Q: What does r2SCAN+rVV10 give for RbGdCl₄ in No. 13?
A: The avg. Bader vol. (Rb) is 27.2 Å³, the avg. Bader vol. (Gd) is 16.9 Å³ and the avg. Bader vol. (Cl) is 34.8 Å³.